DFT results

r²SCAN+D3(BJ)-ATM predicts that monoclinic copper germanium sulfide (Cc, no. 9) has a conventional cell volume of 433.1 Å³ and a number of formula units Z of 4.
GGA-PBEsol predicts that cubic boron arsenide has a conventional cell volume (Z = 4) of 109.3 Å³.
HSE06 gives orthorhombic ordered PbSe0.375S0.375Te0.25 (F222, no. 22) a conventional cell volume (64 atoms) of 1901 Å³.
GGA-PBEsol gives orthorhombic Mn3Co2PtCu2 (Fmm2, no. 42) (remark: doubtful) a conventional cell volume (32 atoms) of 379.4 Å³.
PET-MAD-S 1.6 (machine-learned potential) predicts that BaAu2P4 (Fddd) has a conventional cell volume (Z = 8) of 1310 Å³.
SCAN+rVV10 gives trigonal Ba2CaS3 (P-3m1, no. 164) a conventional cell volume of 175.2 Å³ and a number of atoms in the cell of 6.
r²SCAN predicts that cubic MgIr2O4 (Fd-3m, no. 227) has a conventional cell volume (56 atoms) of 654.6 Å³.
LDA gives α-quartz SiO2 (P3121) a conventional cell volume of 103.3 Å³ and a number of formula units Z of 3.